Simulation summary

[MACE-MPA-0 (machine-learned potential)] In5N2P3 (space group Imm2, orthorhombic): unit cell volume (20 atoms) = 434.9 Å³